formula	space group	functional	stiffness matrix element C46 [GPa]
silica	C2/m, monoclinic	DFT-r2SCAN	0.1